Calculations on magnesium manganese(III) oxide (I4_1/a) (absolute temperature 300 K) with r²SCAN+U yield a cubic forces at classical thermal displacements percent of harmonic of 15, a four phonon percent of heat carrying phonons scattering of 3 and a tunnelling percent of conductivity of 3.

With r²SCAN+rVV10, we obtain for KAuPaTe3 (Cmcm) an electrons per atom (filled shells, K 3p) of 6.0, a band centre from the valence band top (filled shells, K 3p) of -14.68 eV, an electrons per atom (filled shells, Au 5d) of 9.7, a band centre from the valence band top (filled shells, Au 5d) of -4.52 eV, an electrons per atom (filled shells, Pa 6d) of 2.6 and an electrons per atom (filled shells, Pa 5f) of 1.9.

Calculations on interstitial O in Ti3O3N2 (Cm) (in equilibrium with the phases into which the crystal would decompose) with r²SCAN with HSE06 band edges yield a formation energy with Fermi level at valence band top (charge +4) of -5.20 eV and a formation energy with Fermi level at valence band top (charge -2) of 6.36 eV.

With r²SCAN+U, we obtain for AgNi2CoF8 (Cmmm) a nearest neighbours (Ni–F) of 1.97 Å, a nearest neighbours (Co–F) of 2.00 Å and a nearest neighbours (Ag–F) of 2.11 Å.

Calculations on ScGa7 (Fm-3m) with r2SCAN yield a states at the Fermi level per eV per atom of its element (Sc 3d) of 0.84, a states at the Fermi level per eV per atom of its element (Ga 4s) of 0.14 and a states at the Fermi level per eV per atom of its element (Ga 4p) of 0.33.

Calculations on EuErTe2 (R-3m) with r²SCAN+rVV10 yield a bulk modulus of 55 GPa.

With r²SCAN+rVV10, we obtain for bilayer HfTe2 (remark: this method failed a lab check: work of separation) a work of separation of 0.309 J/m².

With r²SCAN+rVV10, we obtain for C7H5CuN4S (P21/c) a hole density of states mass of 8.4 m_e, an effective density of valence states at 300 K of 6.1e+20 per cm³ and a distance to the next valence band of 0.00 eV.